Calculated properties

| Crystal | Symmetry | System | Method | Work function [eV] |
|---|---|---|---|---|
| Ag4 Cu3 F10(103) | I4/mmm | terminated by F over Ag, F and CuF | DFT-r2SCAN | 5.72 |
| antiperovskite Mn3InN(310) | Pm-3m | - | DFT-r2SCAN | 3.97 |
| Al1 Co4 Ti5(101) | P4/mmm | slab thickness = 8.5 Å | DFT-PBEsol | 4.15 |
| Au3 K1 Sn3(011) | Pmmn | - | DFT-r2SCAN | 3.13 |